DFT results

wurtzite ZnTe by PET-MAD-S 1.6 (machine-learned potential) → volume of the conventional unit cell (4 atoms) 114.1 Å³
GaAlSSe2 (Imm2, no. 44) by PET-OMat-S (machine-learned potential) → volume of the conventional unit cell 569.1 Å³, number of atoms in the cell 20, volume per atom 28.46 Å³
Mn2BiO5 (Pbam, no. 55) by r2SCANh → volume of the conventional unit cell (32 atoms) 368.3 Å³
GaBNAs (P3m1, no. 156) by HISS → volume of the conventional unit cell 49.88 Å³, number of formula units Z 1
Fe8VZr3 (R3m, no. 160) by r2SCAN → volume of the conventional unit cell (hexagonal axes) 518.0 Å³, number of atoms in the cell 36
Ba4Sn11NbO16 (Pm) by r2SCAN → volume of the conventional unit cell 623.4 Å³, number of formula units Z 1, volume per atom 19.48 Å³
Cd2SeTe (P4/mmm, no. 123) by vdW-DF2 → volume of the conventional unit cell 115.0 Å³, number of atoms in the cell 4
Ga3B2P2Sb3 (I-4m2, no. 119) by SevenNet-l3i5 (machine-learned potential) (remark: doubtful: it relaxed to a cell whose proportions differ from the given one's by over 8%) → volume of the conventional unit cell 413.0 Å³, number of atoms in the cell 20
SiGe (Ama2, no. 40) by PET-MAD-S 1.6 (machine-learned potential) → volume of the conventional unit cell 342.4 Å³, number of formula units Z 8, volume per atom 21.40 Å³
GaInSb2 (P3m1, no. 156) by r2SCAN → volume of the conventional unit cell 128.1 Å³, number of formula units Z 1
Na2Cs3Cl5 (P-4m2, no. 115) by r2SCAN+rVV10 → volume of the conventional unit cell 318.8 Å³, number of formula units Z 1
BSb (P-6m2, no. 187) by LDA → volume of the conventional unit cell 86.27 Å³, number of formula units Z 2, volume per atom 21.57 Å³